Crystal; Symmetry; Method; D(EF) [per eV per atom]
TaV3Mn4; Pmmm; r²SCAN; 0.58
MoPdPt; Pmmn; r²SCAN; 0.66
MnFeB2; Pmn21; r²SCAN; 0.42
PtGaO2; R-3m; r²SCAN; 0.12
La7Pt5; C2/m; r²SCAN; 0.75
ordered Hf0.4Zr0.6; C2/c; r²SCAN; 0.71
PdSb2O6; P321; r²SCAN; 0.14
Sr2PdAu3; Pmm2; r²SCAN; 0.35
Ba2Sr2Au; P4/mmm; r²SCAN; 0.84
MgHfPd3; Cm; r²SCAN; 0.49
LiCu3MnS4; P-43m; r²SCAN; 0.43
V4P3; Cmcm; r²SCAN; 0.57